First-principles data

According to DFT-PBEsol, tetragonal Ga₃La₂Eu (P4/mmm) has a magnetic moment per atom of 1.13 μ_B/atom. At the DFT-r2SCAN level, monoclinic Ir₄Fe₃W₂ (C2/m) shows a magnetic moment per atom of 0.92 μ_B/atom. According to DFT-r2SCAN, tetragonal Ca₄SbAsO (I4mm) has a magnetic moment per atom of 0.00 μ_B/atom. At the DFT-PBEsol level, AcPdGe3 (I4mm) shows a magnetic moment per atom of 0.00 μ_B/atom.